Simulation summary

Compound & Symmetry & System & observed & Method & Result \\
\hline
hexagonal Y$_3$NiGa$_5$ & P$\bar{6}$2m & - & - & r2SCAN & energy above the convex hull 12 meV atom⁻¹; cohesive energy (E$_{coh}$) 4.20 eV atom⁻¹; electronic density of states at the Fermi level N(E$_F$) 0.25 per eV per atom; unenhanced Sommerfeld coefficient γ 5.22 mJ/(mol K²); density 6.51 g/cm^3 \\
tetragonal Ca$_4$LaSe$_5$ & I4/mmm & - & - & r2SCAN+rVV10 & energy above the convex hull 26 meV atom⁻¹; cohesive energy (E$_{coh}$) 4.96 eV atom⁻¹; electronic density of states at the Fermi level N(E$_F$) 0.17 per eV per atom; unenhanced Sommerfeld coefficient γ 3.9 mJ/(mol K²); density 4.37 g/cm^3 \\
TiAl3N4 & I4/mmm & - & - & PBEsol+DMFT & electronic specific-heat coefficient γ 9.888 mJ/(mol K²) \\
NaAgPbBr4 & Imma & - & - & r2SCAN+rVV10 & S$_{vib}$ at 50 K 87.5 J/(mol K); S$_{vib}$ at 100 K 175.7 J/(mol K); S$_{vib}$ at 200 K 286.3 J/(mol K); S$_{vib}$ at 298 K 353.5 J/(mol K); S$_{vib}$ at 600 K 474.6 J/(mol K); S$_{vib}$ at 1000 K 563.5 J/(mol K) \\
orthorhombic RuCo$_4$Al$_4$Si & Amm2 & - & - & PBEsol+DMFT & electronic specific-heat coefficient γ 12.13 mJ/(mol K²) \\
hexagonal Na$_3$As & P6$_3$/mmc & - & heat capacity = 97.769 J/(mol K) (single crystal, 298.15 K) & PBEsol & frequency of the lowest Γ-point optical mode (negative values denote imaginary frequencies) 65.41 cm-1; direction-averaged CLTE at 300 K 28.78 10⁻⁶/K; linear thermal expansion coefficient perpendicular to the c axis at 300 K 34.27 10⁻⁶/K; α$_c$ at 300 K 17.80 10⁻⁶/K; Grüneisen constant γ at 300 K 1.286; molar heat capacity at constant pressure and 300 K 99.16 J/(mol K) \\
tetragonal Ni$_2$P & I4/mcm & same cell size and shape as Ni$_2$B & - & PBEsol+DMFT & electronic specific-heat coefficient γ 1.617 mJ/(mol K²) \\
1T-NbS$_2$ & - & pressurized to 2 GPa & NbS2 (phase not stated) at ambient pressure: Sommerfeld coefficient = 10.71 mJ/(mol K²) & PBEsol+DMFT & electronic specific-heat coefficient γ 4.719 mJ/(mol K²) \\
tetragonal YCuSi & I4$_1$md & - & - & r2SCAN & energy above the convex hull 32 meV atom⁻¹; cohesive energy (E$_{coh}$) 4.93 eV atom⁻¹; electronic density of states at the Fermi level N(E$_F$) 0.58 per eV per atom; unenhanced Sommerfeld coefficient γ 4.14 mJ/(mol K²); density 5.33 g/cm^3 \\
monoclinic MnAu$_6$In & C2/m & - & - & r2SCAN & energy above the convex hull 16 meV atom⁻¹; cohesive energy (E$_{coh}$) 3.45 eV atom⁻¹; electronic density of states at the Fermi level N(E$_F$) 0.32 per eV per atom; unenhanced Sommerfeld coefficient γ 5.92 mJ/(mol K²); density 15.85 g/cm^3; formation energy with SOC -0.183 eV atom⁻¹ \\
tetragonal BaAuAl$_3$ & I4mm & - & - & r2SCAN & energy above the convex hull 0.0 meV atom⁻¹; cohesive energy (E$_{coh}$) 3.75 eV atom⁻¹; electronic density of states at the Fermi level N(E$_F$) 0.44 per eV per atom; unenhanced Sommerfeld coefficient γ 5.20 mJ/(mol K²); density 6.00 g/cm^3; formation energy with SOC -0.517 eV atom⁻¹ \\
Ca3Au2Zn2P4 & P-3m1 & - & - & r2SCAN & energy above the convex hull 21 meV atom⁻¹; cohesive energy (E$_{coh}$) 3.61 eV atom⁻¹; electronic density of states at the Fermi level N(E$_F$) 0.07 per eV per atom; unenhanced Sommerfeld coefficient γ 1.6 mJ/(mol K²); density 5.74 g/cm^3; formation energy with SOC -0.927 eV atom⁻¹ \\
monoclinic Cs$_2$U$_2$TiS$_6$ & C2/m & - & - & r2SCAN+rVV10 & energy above the convex hull 51 meV atom⁻¹; cohesive energy (E$_{coh}$) 5.08 eV atom⁻¹; electronic density of states at the Fermi level N(E$_F$) 0.30 per eV per atom; unenhanced Sommerfeld coefficient γ 7.7 mJ/(mol K²); density 5.04 g/cm^3; formation energy with SOC -1.723 eV atom⁻¹ \\
monoclinic Mg$_3$In$_4$Sn & C2/m & - & - & r2SCAN & energy above the convex hull 112 meV atom⁻¹; cohesive energy (E$_{coh}$) 2.28 eV atom⁻¹; electronic density of states at the Fermi level N(E$_F$) 0.44 per eV per atom; unenhanced Sommerfeld coefficient γ 8.24 mJ/(mol K²); density 5.36 g/cm^3; formation energy with SOC -0.030 eV atom⁻¹ \\
Sc2HfPd & P4/mmm & on the lattice of Sc2HfCu & - & PBEsol+DMFT & electronic specific-heat coefficient γ 12.660 mJ/(mol K²) \\
rhombohedral TiVO$_3$ & R3c & - & - & r2SCAN+U & S$_{vib}$ at 50 K 2.0 J/(mol K); S$_{vib}$ at 100 K 12.5 J/(mol K); S$_{vib}$ at 200 K 47.0 J/(mol K); S$_{vib}$ at 298 K 80.5 J/(mol K); S$_{vib}$ at 600 K 155.5 J/(mol K); S$_{vib}$ at 1000 K 216.0 J/(mol K) \\
Hf4CuGe & I422 & - & - & r2SCAN & energy above the convex hull 46 meV atom⁻¹; cohesive energy (E$_{coh}$) 5.93 eV atom⁻¹; electronic density of states at the Fermi level N(E$_F$) 1.07 per eV per atom; unenhanced Sommerfeld coefficient γ 15.12 mJ/(mol K²); density 12.45 g/cm^3; formation energy with SOC -0.392 eV atom⁻¹ \\
HfFeGe & P63/mmc & - & - & PBEsol+DMFT & electronic specific-heat coefficient γ 11.352 mJ/(mol K²) \\
rhombohedral Sr$_7$Y$_6$SF$_{30}$ & R$\bar{3}$ & - & - & r2SCAN & C$_v$(50 K) 176 J/(mol K); C$_v$(100 K) 488 J/(mol K); C$_v$(200 K) 840 J/(mol K); C$_v$(298 K) 964 J/(mol K); C$_v$(600 K) 1060 J/(mol K); C$_v$(1000 K) 1082 J/(mol K) \\
ScTiRuIr & F-43m & - & - & r2SCAN & energy above the convex hull 48 meV atom⁻¹; cohesive energy (E$_{coh}$) 6.46 eV atom⁻¹; electronic density of states at the Fermi level N(E$_F$) 0.11 per eV per atom; unenhanced Sommerfeld coefficient γ 1.04 mJ/(mol K²); density 10.39 g/cm^3; formation energy with SOC -0.927 eV atom⁻¹ \\
monoclinic Sc$_6$Ge$_2$AsS$_3$ & C2/m & - & - & r2SCAN & energy above the convex hull 12 meV atom⁻¹; cohesive energy (E$_{coh}$) 5.29 eV atom⁻¹; electronic density of states at the Fermi level N(E$_F$) 0.20 per eV per atom; unenhanced Sommerfeld coefficient γ 5.8 mJ/(mol K²); density 4.18 g/cm^3 \\
Ti3InC & Cmcm & - & - & r2SCAN & energy above the convex hull 35 meV atom⁻¹; cohesive energy (E$_{coh}$) 5.42 eV atom⁻¹; electronic density of states at the Fermi level N(E$_F$) 0.72 per eV per atom; unenhanced Sommerfeld coefficient γ 8.50 mJ/(mol K²); density 5.81 g/cm^3 \\
tetragonal Ti$_4$NiAu$_3$ & P4/mmm & - & - & PBEsol+DMFT & electronic specific-heat coefficient γ 39.728 mJ/(mol K²) \\
orthorhombic ZnBeTe$_2$ & Pmc2$_1$ & - & - & r2SCAN+rVV10 & C$_v$(50 K) 32.8 J/(mol K); C$_v$(100 K) 58.8 J/(mol K); C$_v$(200 K) 81.2 J/(mol K); C$_v$(298 K) 90.0 J/(mol K); C$_v$(600 K) 96.8 J/(mol K); C$_v$(1000 K) 98.8 J/(mol K) \\
monoclinic CuTi$_2$O$_5$ & C2/c & - & - & r2SCAN & S$_{vib}$ at 50 K 5.6 J/(mol K); S$_{vib}$ at 100 K 28.8 J/(mol K); S$_{vib}$ at 200 K 88.0 J/(mol K); S$_{vib}$ at 298 K 141.6 J/(mol K); S$_{vib}$ at 600 K 260.0 J/(mol K); S$_{vib}$ at 1000 K 357.6 J/(mol K) \\
tetragonal La$_6$AuIn & I4/mmm & - & - & r2SCAN & energy above the convex hull 90 meV atom⁻¹; cohesive energy (E$_{coh}$) 4.02 eV atom⁻¹; electronic density of states at the Fermi level N(E$_F$) 1.03 per eV per atom; unenhanced Sommerfeld coefficient γ 19.44 mJ/(mol K²); density 7.36 g/cm^3; formation energy with SOC -0.343 eV atom⁻¹ \\
Ti$_3$In$_2$ & - & (10$\bar{1}$1)-oriented film, ≈8-Å-thick layer, film plane {411} in the underlying cubic frame, outermost In exchanged for Tl & - & PBEsol+DMFT & electronic specific-heat coefficient γ 22.230 mJ/(mol K²) \\
tetragonal Cu$_4$HfSe$_4$ & I$\bar{4}$2m & - & - & r2SCAN & S$_{vib}$ at 50 K 47.7 J/(mol K); S$_{vib}$ at 100 K 135.0 J/(mol K); S$_{vib}$ at 200 K 264.6 J/(mol K); S$_{vib}$ at 298 K 348.3 J/(mol K); S$_{vib}$ at 600 K 502.2 J/(mol K); S$_{vib}$ at 1000 K 615.6 J/(mol K) \\
monoclinic Ba$_3$Sr$_2$LaTe$_6$ & C2/m & - & - & r2SCAN+rVV10 & energy above the convex hull 20 meV atom⁻¹; cohesive energy (E$_{coh}$) 4.51 eV atom⁻¹; electronic density of states at the Fermi level N(E$_F$) 0.24 per eV per atom; unenhanced Sommerfeld coefficient γ 6.8 mJ/(mol K²); density 5.29 g/cm^3; formation energy with SOC -2.017 eV atom⁻¹ \\
trigonal HfNbSnB & P$\bar{3}$m1 & - & - & r2SCAN & energy above the convex hull 79 meV atom⁻¹; cohesive energy (E$_{coh}$) 6.11 eV atom⁻¹; electronic density of states at the Fermi level N(E$_F$) 0.45 per eV per atom; unenhanced Sommerfeld coefficient γ 4.28 mJ/(mol K²); density 9.52 g/cm^3; formation energy with SOC -0.548 eV atom⁻¹ \\
cubic Ti$_4$Bi$_3$ & I$\bar{4}$3d & - & - & r2SCAN & energy above the convex hull 74 meV atom⁻¹; cohesive energy (E$_{coh}$) 3.84 eV atom⁻¹; electronic density of states at the Fermi level N(E$_F$) 0.53 per eV per atom; unenhanced Sommerfeld coefficient γ 8.75 mJ/(mol K²); density 8.84 g/cm^3; formation energy with SOC -0.150 eV atom⁻¹ \\
cubic HfRhCoGa & F$\bar{4}$3m & - & - & PBEsol+DMFT & electronic specific-heat coefficient γ 20.200 mJ/(mol K²) \\